Simulation summary

compound & space group & theory & real part ε$_{1}$ of the complex permittivity for 633 nm light & dielectric loss factor ε″ at 633 nm wavelength \\
\hline
Ni$_{4}$Zn$_{5}$ & I4/mmm, #139 & r²SCAN & -4.9 & 14 \\
YMgZn$_{2}$Ga$_{2}$ & P$\bar{3}$m1, #164 & r²SCAN & 5.4 & 24 \\
Ca2NiPtP2 & Pmc21 & r²SCAN & 5.5 & 19 \\
Y$_{3}$MgZn$_{4}$ & R$\bar{3}$m, #166 & r²SCAN & 0.87 & 20 \\
La2Au4Al3 & Cmce & r²SCAN & -11 & 21 \\
V$_{4}$Rh$_{5}$In & P4/mmm, #123 & r²SCAN & 1.0 & 35 \\
ScPd3Cu2 & Cmmm & r²SCAN & -3.5 & 21 \\
ZrFe$_{4}$B & P6/mmm, #191 & r²SCAN & -1.1 & 26 \\
MgAuIn & P-62m & r²SCAN & -10 & 20 \\
Nb$_{3}$PSe$_{3}$ & P6$_{3}$/m, #176 & r²SCAN & 2.6 & 11 \\
Ti2Pd3Ag & P4mm & r²SCAN & 11 & 19 \\
Mg$_{2}$AgBi & P4/mmm, #123 & r²SCAN & -10 & 21 \\
Mg$_{3}$AuIn & C2/m, #12 & r²SCAN & -8.8 & 26 \\
YCoSn$_{3}$ & I4mm, #107 & r²SCAN & 0.26 & 25 \\
LuAg$_{4}$ & I4/m, #87 & r²SCAN & -9.0 & 24 \\
SrY$_{2}$Rh$_{9}$ & R$\bar{3}$m, #166 & r²SCAN & -14 & 29 \\